First-principles data

1L-LaOBr/1L-BiTeCl by HSE06 with r2SCAN's spin-orbit shift → computed upper sheet's gap 5.54 eV